DFT results

crystal, symmetry, theory, unit cell volume [Å³], number of formula units Z, volume per atom [Å³]
Cd₂Y, "Fd3̄m, cubic", r2SCAN, 573.1, 8, 23.88